{"formula": "tilasite (CaMg(AsO4)F)", "case": "F vacancy", "xc": "DD-RSH-CAM", "(+1/−1) charge transition level above the VBM [eV]": 6.09, "(+1/−1) charge transition level below the CBM [eV]": 2.75}
{"formula": "InZr4N3", "sg": "P63/mmc", "case": "(0001) surface, ending in In over Zr", "xc": "r²SCAN", "vacuum work function [eV]": 3.97}
{"formula": "Ba3BiTe2O9", "sg": "P-3m1, no. 164", "xc": "r²SCAN", "fraction of daylight transmitted by a 10-nm-thick film [%]": 79, "width of the hyperbolic region [eV]": 0.00, "average interband ε₂ between 800 and 2500 nm": 1.1}
{"formula": "Ga4GeSb2Te", "sg": "I-42m, no. 121", "xc": "r²SCAN + spin-orbit coupling", "remark": "The undoped crystal's own electrons and holes change the coefficient by 10 μV/K or more up to 10¹⁸ per cm³ at 600 K and up to 10¹⁹ at 900 K, and the second set's often at heavier doping and lower temperature too. Those values, of which some even have their sign reversed, hang on the gap, and on giving electrons and holes the same relaxation time. r2SCAN usually makes a gap too narrow. HSE06 gives these bands a gap of 0.74 eV", "Seebeck coefficient S_a of the undoped material at 300 K [uV/K]": -336, "Seebeck coefficient S_a of the undoped material at 600 K [uV/K]": -205, "Seebeck coefficient S_a of the undoped material at 900 K [uV/K]": -158, "intrinsic Seebeck coefficient along the c axis at 300 K [uV/K]": -338, "intrinsic Seebeck coefficient along the c axis at 600 K [uV/K]": -170, "intrinsic Seebeck coefficient along the c axis at 900 K [uV/K]": -119}
{"formula": "ScInO3", "sg": "R-3, no. 148", "xc": "r²SCAN", "total magnetic moment per atom [μ_B/atom]": 0.00}
{"formula": "Zr7NbW", "sg": "R3, no. 146", "xc": "r²SCAN", "B_0 [GPa]": 98}
{"formula": "P6_3/mmc AuSn(0001)/Fm-3m MgS(100)", "xc": "r²SCAN+rVV10 with HSE06 band edges", "remark": "this method failed a lab check: a barrier's change between two metals on one substrate", "Schottky barrier Φ_n [eV]": 1.34, "Schottky barrier Φ_p [eV]": 2.50}
{"formula": "YZnAsO", "sg": "P4/nmm", "case": "at 600 K", "xc": "r²SCAN", "intragranular κ_lat along the a axis (grain size 100 nm) [W/(m K)]": 2.9, "grain-interior phonon thermal conductivity parallel to b at 100 nm grain size [W/(m K)]": 2.9, "grain-interior phonon thermal conductivity parallel to c at 100 nm grain size [W/(m K)]": 0.94}